Computed values

At the r²SCAN level, AlLiRuSi (space group P4mm) shows a unit-cell volume of 51.60 Å³ and a number of atoms in the cell of 4.